DFT results

crystal; symmetry; case; method; remark; result
Al0.5Ti0.5B2; P6/mmm; random solid solution; r2SCAN; -; "energy of mixing 40.4 meV atom⁻¹; symmetric Margules parameter W 0.485 eV per shared site; calculated density 3.86 g cm⁻³; volume in excess of the Vegard's law prediction -0.2 %"
CdSn0.65Ge0.35As2; I-42d; random alloy; r2SCAN+rVV10; -; "energy of mixing 5.1 meV atom⁻¹; symmetric Margules parameter W 0.089 eV per shared site; calculated density 5.63 g cm⁻³; volume in excess of the Vegard's law prediction 0.0 %"
Y1.792In0.208O3; Ia-3; random alloy; r2SCAN; -; "energy of mixing 12.6 meV atom⁻¹; symmetric Margules parameter W 0.337 eV per shared site; calculated density 5.21 g cm⁻³; volume in excess of the Vegard's law prediction 0.1 %"
V3Si0.25Ga0.75; Pm-3n; random solid solution; r2SCAN; -; "energy of mixing 7.6 meV atom⁻¹; symmetric Margules parameter W 0.162 eV per shared site; total spin moment per atom 0.00 μB per atom; calculated density 6.52 g cm⁻³; volume in excess of the Vegard's law prediction -1.0 %"
YCr0.25Mn0.75O3; Pnma; random solid solution; r2SCAN+U; -; "energy of mixing 9.7 meV atom⁻¹; symmetric Margules parameter W 0.260 eV per shared site; total spin moment per atom 0.75 μB per atom; calculated density 5.64 g cm⁻³; volume in excess of the Vegard's law prediction -0.2 %"
Si0.733Ir0.267C; F-43m; random solid solution; r2SCAN; -; "energy of mixing 213.1 meV atom⁻¹; symmetric Margules parameter W 2.180 eV per shared site; total spin moment per atom 0.00 μB per atom; calculated density 6.36 g cm⁻³; volume in excess of the Vegard's law prediction 1.3 %"
Pb0.633Hg0.367Te; Fm-3m; random alloy; r2SCAN+rVV10; -; "energy of mixing 25.0 meV atom⁻¹; symmetric Margules parameter W 0.215 eV per shared site; calculated density 8.36 g cm⁻³; volume in excess of the Vegard's law prediction 4.3 %"
NiRhSi; Pnma; random solid solution; r2SCAN; -; "energy of mixing -2.6 meV atom⁻¹; symmetric Margules parameter W -0.015 eV per shared site; calculated density 8.71 g cm⁻³; volume in excess of the Vegard's law prediction 1.7 %"
ZnGe0.643Si0.357As2; I-42d; random solid solution; r2SCAN; -; "energy of mixing 0.9 meV atom⁻¹; symmetric Margules parameter W 0.016 eV per shared site; calculated density 5.10 g cm⁻³; volume in excess of the Vegard's law prediction 0.0 %"
Co0.746Al0.254; Fm-3m; random solid solution; r2SCAN; -; "energy of mixing -124.1 meV atom⁻¹; symmetric Margules parameter W -0.655 eV per shared site; total spin moment per atom 1.20 μB per atom; calculated density 7.30 g cm⁻³; volume in excess of the Vegard's law prediction -3.7 %"
Ni0.25Cu0.75Nb2O6; Pbcn; random solid solution; r2SCAN+U; -; "energy of mixing 0.1 meV atom⁻¹; symmetric Margules parameter W 0.003 eV per shared site; total spin moment per atom 0.14 μB per atom; calculated density 5.61 g cm⁻³; volume in excess of the Vegard's law prediction 0.2 %"
V0.875Sn0.125O2; Pmma; random solid solution; r2SCAN+U; The cell didn't keep the structure that is given, since the atoms of one kind of site moved 0.20 Å together, so its values are those of a distorted form; "energy of mixing 14.2 meV atom⁻¹; symmetric Margules parameter W 0.388 eV per shared site; total spin moment per atom 0.29 μB per atom; calculated density 4.98 g cm⁻³; volume in excess of the Vegard's law prediction 0.4 %"
Pt0.629Po0.371S2; P-3m1; random alloy; r2SCAN+rVV10; -; "energy of mixing 67.6 meV atom⁻¹; symmetric Margules parameter W 0.869 eV per shared site; calculated density 6.69 g cm⁻³; volume in excess of the Vegard's law prediction 2.8 %"
AgGa0.733Al0.267O2; R-3m; random solid solution; r2SCAN; -; "energy of mixing 3.7 meV atom⁻¹; symmetric Margules parameter W 0.075 eV per shared site; calculated density 7.03 g cm⁻³; volume in excess of the Vegard's law prediction 0.0 %"
Cu2SiSe1.875S1.125; Cc; random solid solution; r2SCAN; -; "energy of mixing 8.4 meV atom⁻¹; symmetric Margules parameter W 0.072 eV per shared site; calculated density 4.84 g cm⁻³; volume in excess of the Vegard's law prediction -0.1 %"
CuGaTe1.792S0.208; I-42d; random solid solution; r2SCAN+rVV10; -; "energy of mixing 17.1 meV atom⁻¹; symmetric Margules parameter W 0.367 eV per shared site; calculated density 5.91 g cm⁻³; volume in excess of the Vegard's law prediction 0.0 %"